First-principles data

1. Rb2Zn3N2Te in P6/mmm: MACE-MPA-0 (machine-learned potential) cell volume V 220.2 Å³, number of atoms in the cell 8
2. NaYbS2 (sodium ytterbium sulfide) in No. 166: PBE0 cell volume V (hexagonal axes) 264.0 Å³, number of atoms in the cell 12
3. RuS2 in P42/mnm: HSE06 cell volume V 101.4 Å³, number of atoms in the cell 6, volume per atom 16.90 Å³
4. tin(II) sulfide in No. 62: optB86b-vdW volume of the unit cell (Z = 4) 194.4 Å³
5. monoclinic Cr3S4: PBE cell volume (14 atoms) 223.7 Å³
6. BCu2Se3 in No. 36: PET-OMAD-S (machine-learned potential) unit cell volume (Z = 4) 421.8 Å³
7. ZnScS2 in R-3m: HSE06 cell volume (hexagonal axes) 211.0 Å³, number of formula units Z 3
8. As8Ga9N in No. 157: GFN1-xTB (tight binding) unit cell volume (18 atoms) 406.5 Å³
9. sinhalite (AlBMgO4): HSE06 unit cell volume (Z = 4) 241.6 Å³
10. CoCuLi2O8P2 in No. 11: r2SCAN+U cell volume V 282.0 Å³, number of atoms in the cell 28, volume per atom 10.07 Å³
11. GdNiGa3 intermetallic in No. 107: r2SCAN unit cell volume (10 atoms) 175.1 Å³
12. Zr4Ni3P8 (zirconium nickel phosphide) in No. 115: PBE conventional cell volume 228.5 Å³, number of formula units Z 1